At the PET-OMat-S+D3(BJ) (machine-learned potential) level, Al3PAsSb (space group Cm) (strained +6.75% in shear between [010] and [001]) shows a lowest optical-branch frequency at the BZ center (negative for an imaginary mode) of 43.24 cm⁻¹. At the DFT-HSE06 level, In2AuPd (space group P4/mmm) (under 5 GPa pressure) shows a lowest optical-branch frequency at the BZ center (negative for an imaginary mode) of 64.17 cm⁻¹. According to DFT-PBEsol, CuPt-type GaInAs2 has a lowest optical-branch frequency at the BZ center (negative for an imaginary mode) of 46.88 cm⁻¹, a directionally averaged lattice thermal conductivity κL at 300 K of 16.69 W/mK, a lattice contribution to the thermal conductivity normal to the c axis at 300 K of 17.09 W/mK, a lattice thermal conductivity κL along c at 300 K of 15.89 W/mK and a κl,avg (300 K, no isotope scattering) of 16.79 W/mK. When In0.5Ga0.5As (alloy, F-43m) is measured, the thermal conductivity is 0.05 W/(cm K), or 5 W/(m K) (polycrystal, lattice part, minimum of the alloy series). At the rVV10 level, COSe (space group R3m) (+3% equibiaxial strain in (10-10)) shows a lowest optical-branch frequency at the BZ center (negative for an imaginary mode) of 83.58 cm⁻¹. At the r2SCAN+D3(BJ) level, Au2NaKSe2 (space group Amm2) shows a lowest optical-branch frequency at the BZ center (negative for an imaginary mode) of 24.97 cm⁻¹, an orientationally averaged electronic relative permittivity εr,∞ of 5.321 and a polarization-averaged long-wavelength refractive index of 2.307. At the DFT-PBEsol level, Ga2Se2Te (space group I41md) (-4.5% (110) biaxial strain, out-of-plane dimension fixed) shows a lowest optical-branch frequency at the BZ center (negative for an imaginary mode) of 41.03 cm⁻¹. At the DFT-HSE06 level, 1T-PdSe2 (space group P-3m1) shows a lowest optical-branch frequency at the BZ center (negative for an imaginary mode) of 149.2 cm⁻¹. According to DFT-r2SCAN, BeNa2GeSe3S (space group P1) (-0.75% equibiaxial strain in (001)) has a lowest optical-branch frequency at the BZ center (negative for an imaginary mode) of 68.66 cm⁻¹, an orientationally averaged electronic relative permittivity εr,∞ of 5.067 and a polarization-averaged long-wavelength refractive index of 2.251. At the MACE-MPA-0 (machine-learned potential) level, CaScGe2 (space group Amm2) shows a lowest optical-branch frequency at the BZ center (negative for an imaginary mode) of 81.59 cm⁻¹. According to PET-OMat-S (machine-learned potential), GaIrMn (space group I4mm) (using the MnCoGa cell parameters) has a lowest optical-branch frequency at the BZ center (negative for an imaginary mode) of 179.2 cm⁻¹. According to PET-OMat-S (machine-learned potential), CdLi2SiSe3Te (space group Cm) has a lowest optical-branch frequency at the BZ center (negative for an imaginary mode) of 47.60 cm⁻¹. According to MACE-MPA-0 (machine-learned potential), La2EuO4I (space group P4/mmm) has a lowest optical-branch frequency at the BZ center (negative for an imaginary mode) of 24.60 cm⁻¹.